DFT results

We ran r2SCAN+rVV10 shifted to the HSE06 gap on K4Re2OCl10 in I4/mmm and found that its zero-frequency electronic refractive index is 1.91, its ε_inf is 3.65, its refractive index n (λ = 589 nm) is 2.01, its long-wavelength birefringence is 0.241, its birefringence at 589 nm is 0.392 and its direct absorption onset at α = 1 μm⁻¹ is 3.20 eV.